Computed values

According to r²SCAN, Ti4O3N2 (Pmmn) has a cell volume per atom of 10.1 Å3/atom.
According to HSE06 + SOC, CaSn4Te5 (I4/mmm) has an intrinsic thermopower at 300 K with a scattering rate proportional to the density of states of 301 μV/K, an intrinsic thermopower at 600 K with a scattering rate proportional to the density of states of 187 μV/K and an intrinsic thermopower at 900 K with a scattering rate proportional to the density of states of 135 μV/K.
According to r²SCAN, Li6BiSb (R-3m) has a Li–Li nearest-neighbor distance of 2.84 Å, a shortest Li–Sb bond length of 2.84 Å and a shortest Li–Bi bond length of 2.88 Å.
According to r²SCAN, Ni2Si (P-62m) has an electron–phonon mass-enhancement parameter λ of 0.21, a relative contribution of the three lowest phonon branches to λ of 26 %, a Tc of 0.00 K, an anisotropic superconducting transition temperature of 0.00 K, a renormalized Sommerfeld coefficient γ0(1 + λep) of 2.6 mJ/(K² mol of formula units) and a N(EF) for both spins of 0.30 per eV per atom.
According to HSE06, Cs2MgCl4 (Pnma) has a high-frequency dielectric constant ε∞ of 2.45, a refr. index of 1.56, a Δn of 0.016, a normal-incidence reflectivity from ε∞ of 0.048 and an electronic polarizability volume of 18.1 Å³ per formula unit.
According to r²SCAN, TlAg6F12 (R-3) has a shortest Tl–F bond length of 2.17 Å and a shortest Ag–F bond length of 2.18 Å.
According to r²SCAN, TiMnFe4 (P-3m1) has a calculated E_gap of 0.00 eV.
According to r²SCAN, Ca2AgAuO4 (C2/m) has a minimum optical phonon frequency ω_min at the Γ point (imaginary modes negative) of 77.59 1/cm, an average ε∞ of 7.107 and a n∞ (orientational average) of 2.666.
According to r²SCAN, polar orthorhombic ZrO2 has a distance to the convex hull of 17 meV per atom, a cohesive energy of 7.52 eV atom⁻¹ and a crystallographic density Dx of 5.99 g/cm³. Experiment gives ZrO2 (P21/c) a cohesive energy of 7.59 eV per atom (atomization enthalpy at 298 K, from measured heats, thermochemical cycle). Experiment gives ZrO2 (phase not stated) a density of 5.9 g/cm³.
According to r2SCAN+rVV10 with HSE06 band edges, I on Te's site in hexagonal GaTe (P63/mmc) (remark: further charges may be stable) has a (1+/1−) CTL above the VBM of 0.69 eV and a (1+/1−) CTL below the CBM of 0.21 eV.
According to r2SCAN + SOC, Y(HCO2)3 (R3m) has an energy separation of the spin-split valence bands of 0.00 meV and an energy separation of the spin-split conduction bands of 0.00 meV.
According to r²SCAN, Tl2TcF7 (C2/c) has a cell volume per atom of 16.2 Å3/atom.
According to r2SCAN+rVV10, C12H11ClN2O3 (P21) has a carbon 2p occupation number per atom of 2.7, a normalized first moment of the occupied C 2p projected density of states about the VBM of -5.29 eV, a hydrogen 1s occupation number per atom of 0.6, a normalized first moment of the occupied H 1s projected density of states about the VBM of -6.78 eV, an oxygen 2p occupation number per atom of 4.6 and a normalized first moment of the occupied O 2p projected density of states about the VBM of -4.38 eV.
According to GGA-PBEsol, Co2AlGe2 (P-3m1) has an elastic modulus C33 of 362.7 GPa, an elastic modulus C44 of 61.22 GPa, an orientationally averaged unscreened plasma frequency of 4.051 eV, a Drude plasma frequency for light polarized in the basal plane of 4.293 eV, an unscreened plasma frequency along c of 3.519 eV and a (ρλ)_avg over directions of 15.52 10⁻¹⁶ Ω m².
According to HISS, ordered Mg0.5Zn1.5OS (C2) has a cell volume per atom of 15.4 Å3/atom.
According to GGA-PBEsol, LaCu2Ni3 (P6/mmm) has a crystallographic density Dx of 8.640 g/cm³, a mean nearest-neighbor separation of 2.509 Å, a unit-cell parameter a of 5.008 Å, a c of 3.911 Å and an average of the 8 shortest interatomic distances from the Ni site of 2.468 Å.